AgIn4Ga (space group I4/mcm) | r2SCAN | energy above hull (E_hull): 59 meV atom⁻¹ | E_coh: 2.52 eV atom⁻¹ | electronic density of states at the Fermi level N(EF): 0.37 per eV per atom | Sommerfeld parameter γ from the bare DOS at EF: 5.28 mJ/(mol K²) | density: 7.50 g/cm³
ZnCu2CoSc4 (space group R-3m) | r2SCAN | energy above hull (E_hull): 26 meV atom⁻¹ | E_coh: 4.06 eV atom⁻¹ | electronic density of states at the Fermi level N(EF): 0.63 per eV per atom | Sommerfeld parameter γ from the bare DOS at EF: 11.92 mJ/(mol K²) | density: 5.26 g/cm³
PrAg3Te3 (space group R-3) | a learned potential, harmonic, on a structure that the potential relaxed and DFT didn't | ω_upper/ω_lower of the lowest phonon gap (MLIP, 1 if none): 1.17 | ZPE (MLIP): 17.2 meV atom⁻¹ | S_vib (298 K, MLIP): 338.8 J/(mol K)
L12 trinickel aluminide, double counting: fixed, kelvin: 600 | PBEsol+DMFT at 600 K with a fixed double counting, paramagnetic | DMFT bandgap Eg in the PM phase: 0.0 eV | m*/m_band (DMFT): 1.60 | Sommerfeld constant per formula unit calculated within DMFT: 20.7 mJ/(mol K²) | maximum persistent local magnetic moment along one axis in the paramagnetic state (DMFT): 0.10 Bohr magnetons | largest instantaneous local magnetic moment along one axis from DMFT: 1.00 Bohr magnetons [measured: Ni3Al (Cu3Au type, Pm-3m): Sommerfeld coefficient = 26 mJ/(mol K²); Ni75Al25 (Cu3Au type, Pm-3m): band gap = 0 eV (a metal, no gap)]
GaIn2Sr4 (space group R-3m) | r2SCAN | energy above hull (E_hull): 86 meV atom⁻¹ | E_coh: 2.52 eV atom⁻¹ | electronic density of states at the Fermi level N(EF): 0.48 per eV per atom | Sommerfeld parameter γ from the bare DOS at EF: 7.91 mJ/(mol K²) | density: 4.16 g/cm³
Rb5O (space group P4/mbm) | r²SCAN+rVV10, harmonic | r2SCAN ratio of the top to the bottom of the first phonon gap (1 if gapless): 1.49 | zero-point energy (ZPE) calculated with r2SCAN: 14.4 meV atom⁻¹ | r²SCAN-calculated S_vib at 298 K: 346.2 J/(mol K)
Mo6PrSe8 (space group R-3) | r2SCAN | energy above hull (E_hull): 0.0 meV atom⁻¹ | electronic density of states at the Fermi level N(EF): 0.56 per eV per atom | Sommerfeld parameter γ from the bare DOS at EF: 19.7 mJ/(mol K²) | density: 7.06 g/cm³
Pd2ZrP2 (space group P-3m1) | PBEsol+DMFT | γ: 8.175 mJ/(mol K²)
Ga4Zn2Ag5 (space group C2/m) | r2SCAN | energy above hull (E_hull): 54 meV atom⁻¹ | E_coh: 2.58 eV atom⁻¹ | electronic density of states at the Fermi level N(EF): 0.25 per eV per atom | Sommerfeld parameter γ from the bare DOS at EF: 6.6 mJ/(mol K²) | density: 8.53 g/cm³
Rh7Y4As6 (space group Im-3m), temperature: 300 | self-consistent phonons (a learned potential corrected by r²SCAN, on DFT's structure as the potential relaxed it when warm) | vibrational entropy at 300 K by SCPH in a potential corrected to r2SCAN: 585 J/(mol K) | dynamical stabilization temperature (SCPH, r2SCAN-corrected potential): 0.0 K | anharmonicity measure σ^A at 300 K without zero-point motion (SCPH, r2SCAN-corrected potential): 0.20
Ag4BaTe3 (space group P4/mmm) | r²SCAN+rVV10 | vibrational contribution to the entropy at 50 K: 114.4 J/(mol K) | vibrational contribution to the entropy at 100 K: 224.0 J/(mol K) | vibrational contribution to the entropy at 200 K: 354.4 J/(mol K) | vibrational contribution to the entropy at 298 K: 432.0 J/(mol K) | vibrational contribution to the entropy at 600 K: 570.4 J/(mol K) | vibrational contribution to the entropy at 1000 K: 672.0 J/(mol K)
TiNa8As4 (space group Fd-3m) | r2SCAN | vibrational contribution to the entropy at 50 K: 48 J/(mol K) | vibrational contribution to the entropy at 100 K: 164 J/(mol K) | vibrational contribution to the entropy at 200 K: 344 J/(mol K) | vibrational contribution to the entropy at 298 K: 464 J/(mol K) | vibrational contribution to the entropy at 600 K: 685 J/(mol K) | vibrational contribution to the entropy at 1000 K: 849 J/(mol K)
InNb3 (space group Cmcm) | r2SCAN | energy above hull (E_hull): 11 meV atom⁻¹ | E_coh: 5.50 eV atom⁻¹ | electronic density of states at the Fermi level N(EF): 0.58 per eV per atom | Sommerfeld parameter γ from the bare DOS at EF: 5.44 mJ/(mol K²) | density: 8.72 g/cm³
Ru2NbTi (space group Fm-3m) | PET-OMAD-S (machine-learned potential) | lowest optical phonon frequency at Γ (imaginary shown as negative): 180.2 cm-1 | linear CTE α_avg (300 K): 7.522 ×10⁻⁶ K⁻¹ | Grüneisen γ(300 K): 1.935 | molar heat capacity at constant pressure and 300 K: 94.92 J/(mol K) | standard entropy at 298.15 K: 124.56 J/(mol K)
ScCaSb (space group I4/mmm) | PET-OMAD-S (machine-learned potential) | lowest optical phonon frequency at Γ (imaginary shown as negative): 81.75 cm-1 | linear CTE α_avg (300 K): 12.48 ×10⁻⁶ K⁻¹ | Grüneisen γ(300 K): 1.205 | molar heat capacity at constant pressure and 300 K: 72.81 J/(mol K) | standard entropy at 298.15 K: 111.39 J/(mol K)
Zn2CuRh5B2 (space group P4/mbm) | r2SCAN | energy above hull (E_hull): 36 meV atom⁻¹ | E_coh: 4.99 eV atom⁻¹ | electronic density of states at the Fermi level N(EF): 0.38 per eV per atom | Sommerfeld parameter γ from the bare DOS at EF: 8.9 mJ/(mol K²) | density: 9.98 g/cm³